DFT results

Formula  Symmetry  Functional  Result
K₂CrO₃  No. 36  hybrid DFT (HSE06)  calculated direct band gap 2.85 eV
Rb3Lu2(AsO4)3  C2/c  DFT (r2SCAN)  formation energy per atom -2.29 eV atom⁻¹